{"compound": "AcPdPtO6", "space_group": "P-31c", "method": "r2SCAN meta-GGA", "on-site magnetic moment m_Pd [μ_B]": 0.07, "on-site magnetic moment m_Pt [μ_B]": 0.23, "on-site magnetic moment m_O [μ_B]": 0.09}
{"compound": "Ca2Au2PBi", "space_group": "P3m1", "system": "at 4 GPa", "method": "MACE-MPA-0 (machine-learned potential)", "lowest ω_opt(Γ) (< 0 if imaginary) [cm^-1]": 50.76}
{"compound": "Nb3Au2", "space_group": "I4/mmm", "method": "r2SCAN meta-GGA", "Nb RMS displacement per axis at 298 K [angstrom]": 0.064, "Au RMS displacement per axis at 298 K [angstrom]": 0.076}
{"compound": "CaZn4Ga3", "space_group": "P4/mmm", "method": "r2SCAN meta-GGA", "bulk modulus B0 [GPa]": 68}